Computed values

Calculations on Al<sub>2</sub>FeTa [No. 160] with r2SCAN meta-GGA yield a density ρ of 8.26 g/cc, a signed distance to the hull of all other phases (positive above) of 88 meV per atom, an E<sub>coh</sub> per atom of 5.20 eV/atom and a N(E<sub>F</sub>) of 0.44 per eV per atom.

Calculations on CuFeO [No. 129] with DFT (PBEsol) (remark: not the ground state; doubtful) yield a bulk modulus B<sub>0</sub> of 87 GPa.

Calculations on MoSSe on MoTe2 with HSE06 with r²SCAN's spin-orbit shift yield a calculated energy gap of the bottom layer of 1.37 eV and a calculated energy gap of the top layer of 1.94 eV.

Calculations on NiLaAs [No. 194] with r2SCAN meta-GGA yield a mean atoms-in-molecules (AIM) charge on La of 1.55 e, a mean atoms-in-molecules (AIM) charge on Ni of -0.38 e and a mean atoms-in-molecules (AIM) charge on As of -1.17 e.

With DFT (PBEsol), we obtain for Cu<sub>2</sub>Cd<sub>3</sub>LiMg<sub>2</sub> [No. 21] a calculated band gap of 0.00 eV.

With HSE06+SOC, we obtain for Si0.53125Ge0.34375Sn0.125/Ge on Ge(001) a valence band lineup (first layer measured from the second layer) of -0.235 eV and a calculated energy gap of the second layer of 0.716 eV.

Calculations on rutile GeO2 [P42/mnm] with HSE06 with spin-orbit coupling where it matters yield a conduction-band effective mass of 0.28 m_0.

Calculations on NiGeTeO<sub>6</sub> [No. 102] with r²SCAN+U yield a bulk modulus B<sub>0</sub> of 212 GPa.

Calculations on a neutral Zn vacancy in RhZn [Pm-3m] (Zn-rich) with r2SCAN meta-GGA (remark: ends as Rh on Zn's site beside a vacancy of Rh) yield a defect formation energy of 2.61 eV.

Calculations on BiPtEr [No. 216] with HSE06 hybrid DFT (remark: 4f levels left out) yield a calculated band gap of 0.00 eV.

Calculations on AlNb<sub>2</sub>Hf [No. 11] with r2SCAN meta-GGA yield a density of states at the Fermi level with spin-orbit coupling of 0.79 per eV per atom and a cohesive energy with SOC of 5.80 eV/atom.

Calculations on CaNa<sub>4</sub>H<sub>6</sub> [No. 63] with r²SCAN+SOC yield a spin splitting of the valence band of 0.00 meV, a k-linear spin-splitting coefficient of the valence band of 0.00 eV Å, a conduction-band spin splitting of 0.00 meV and a conduction-band spin-splitting coefficient α of 0.00 eV Å.

Calculations on pyrite-type NiS<sub>2</sub> [No. 205] with PET-OMATPES (a learned potential that was trained on r²SCAN), at its own relaxed structure and not DFT's yield an E<sub>f</sub> of -0.40 eV/atom. Measurements on it find a formation enthalpy of -133.89 kJ/mol (298 K).

With r2SCAN meta-GGA, we obtain for PaFe2B6 [Immm] a 6d-projected electron count per Pa site in the occupied bands of 2.6, a Pa 6d-band center vs. E<sub>F</sub> (occupied states) of -5.10 eV, a 5f-projected electron count per Pa site in the occupied bands of 1.9, a Pa 5f-band center vs. E<sub>F</sub> (occupied states) of -1.73 eV, a 3d-projected electron count per Fe site in the occupied bands of 6.7 and a Fe 3d-band center vs. E<sub>F</sub> (occupied states) of -3.06 eV.

With r²SCAN+rVV10, we obtain for Bi<sub>3</sub>ScBa<sub>3</sub> [No. 14] an elastic constant C<sub>44</sub> of 15.0 GPa, an elastic constant C<sub>55</sub> of 14.3 GPa, an elastic constant C<sub>66</sub> of 14.7 GPa, an elastic constant C<sub>15</sub> of -3.8 GPa, an elastic constant C<sub>25</sub> of 0.6 GPa and an elastic constant C<sub>35</sub> of -1.2 GPa.

With r2SCAN meta-GGA, we obtain for Al<sub>6</sub>PdY<sub>2</sub> [No. 164] a L* (CIELAB colour) of 80, an a* (CIELAB colour) of 0.00, a color parameter b* of 0.00 and a chroma C* of 1.

With WC, we obtain for NbCa<sub>2</sub>N<sub>3</sub> [No. 15] (remark: doubtful: it includes the strain energy of another functional's geometry) an E<sub>f</sub> of -1.29 eV/atom.

With r2SCAN meta-GGA, we obtain for an amorphous SiO<sub>2</sub>–HfO<sub>2</sub> dielectric stack incorporating a layer of Mo–Ga–O with cation fractions of 75% Mo and 25% Ga (remark: a learned potential made the glass) a ΔV<sub>th</sub> of -0.128 V, an added thickness of 3.91 Å and a per-cation energy referenced to the corresponding crystalline oxide of -0.062 eV.

Calculations on UCe<sub>2</sub>Rb<sub>3</sub>S<sub>6</sub> [No. 12] with HSE06 hybrid DFT yield a calculated lowest direct bandgap of 1.21 eV.

Calculations on Zn<sub>4</sub>Cu<sub>4</sub>Zr [No. 139] with r2SCAN meta-GGA yield a partial DOS of Zr 4d states at E<sub>F</sub> per eV and Zr atom of 1.25, a partial DOS of Cu 3d states at E<sub>F</sub> per eV and Cu atom of 0.13 and a partial DOS of Zn 3d states at E<sub>F</sub> per eV and Zn atom of 0.009.

Calculations on ZnCa<sub>2</sub>PN [No. 11] with r2SCAN meta-GGA yield a highest polar longitudinal optical phonon frequency of 676 cm-1.

With r2SCAN meta-GGA, we obtain for IrZr<sub>5</sub>Te<sub>3</sub> [No. 12] a modulus of rigidity (G) of 37 GPa and an elastic modulus of 97 GPa.

Calculations on CoLiBr<sub>3</sub> [No. 40] with r²SCAN+U+rVV10 yield an energy above the convex hull of 51 meV per atom and a density ρ of 3.69 g/cc.

With r²SCAN+rVV10, we obtain for GaTi<sub>4</sub>Zr<sub>2</sub>CsSi<sub>9</sub>Te<sub>2</sub> [No. 115] a volume of 18.0 Å³/atom.

Calculations on TlNiS<sub>2</sub>O<sub>8</sub> [No. 12] with r²SCAN+U yield a DOS(E<sub>F</sub>) of 0.083 per eV per atom.

With PBEsol on HSE06 bands+SOC, we obtain for holes in the valence band of 2H-MoTe<sub>2</sub> [No. 194] a conductivity effective mass along a at 300 K of 0.72 m_0 and a conductivity effective mass m*<sub>σ</sub> along c (T = 300 K) of 2.6 m_0.

Calculations on NiFe<sub>3</sub>B<sub>2</sub> [No. 42] with r2SCAN meta-GGA yield a DOS(E<sub>F</sub>) of 0.36 per eV per atom.

Calculations on In<sub>5</sub>As<sub>3</sub>Sb<sub>2</sub> [No. 119] with PET-OMAD-S+D3(BJ) (machine-learned potential) yield a wavenumber of the lowest-lying optical phonon at the Brillouin zone centre (negative if imaginary) of 35.77 cm-1, a lattice thermal conductivity (κ<sub>xx</sub> + κ<sub>yy</sub> + κ<sub>zz</sub>)/3 at 300 K of 5.755 W m⁻¹ K⁻¹, a κ<sub>lat</sub> ⊥ c at 300 K of 6.725 W m⁻¹ K⁻¹ and an isotopically pure lattice thermal conductivity κ<sub>pure</sub> at 300 K, averaged over x, y and z of 5.765 W m⁻¹ K⁻¹.

Calculations on In<sub>4</sub>AuMg<sub>5</sub> [No. 123] with r2SCAN meta-GGA yield a DOS(E<sub>F</sub>) of 0.38 per eV per atom.

Calculations on C<sub>4</sub>H<sub>6</sub>O<sub>3</sub> [No. 14] with r²SCAN+rVV10 yield an elastic constant C<sub>44</sub> of 5.7 GPa, an elastic constant C<sub>55</sub> of 9.2 GPa, an elastic constant C<sub>66</sub> of 11.4 GPa, an elastic constant C<sub>15</sub> of 2.7 GPa, an elastic constant C<sub>25</sub> of -1.8 GPa and an elastic constant C<sub>35</sub> of 9.7 GPa.

With r2SCAN meta-GGA, we obtain for Ir<sub>2</sub>Rh<sub>3</sub>Mg [No. 12] an unscreened plasma frequency of 5.09 eV, an rms Fermi velocity ⟨v_F²⟩^(1/2) of 3.90 ×10⁵ m/s, a ρ<sub>0λ</sub> product of 8.71 ×10⁻¹⁶ Ω m², a smallest principal plasma frequency of 2.99 eV, a maximum Drude plasma frequency of 6.49 eV and a resistivity–mean free path product along the best axis of 5.66 ×10⁻¹⁶ Ω m².

With r2SCAN meta-GGA, we obtain for Ca<sub>2</sub>SrN<sub>2</sub> [No. 164] a B/G ratio of 2.18, a longitudinal speed of sound of 5.67 km/s, a transverse wave speed c<sub>T</sub> of 3.03 km/s, an average sound speed v<sub>avg</sub> of 3.38 km/s, a T<sub>D</sub> of 381 K and a κ<sub>min</sub> of 0.93 W m⁻¹ K⁻¹.